Simulation summary

At the r2SCAN level, tetragonal MgNiPtGa [I-4m2, tetragonal] shows a ΔEf of -0.6 eV atom⁻¹.